Computed values

According to r2SCAN+SOC, Fe2RhGa (F-43m) has an orbital moments (spins along a, Rh) of 0.019 μB.